Simulation summary

## Fe2B3 (Cmcm), temperature: 300
r2SCAN results
fractional four-phonon contribution to the inverse lifetime of heat-carrying phonons at 300 K from Boltzmann transport theory at the r2SCAN level: 10.0 %
thermal-conductivity-weighted median phonon mean free path at 300 K from r2SCAN BTE calculations: 43.3 nm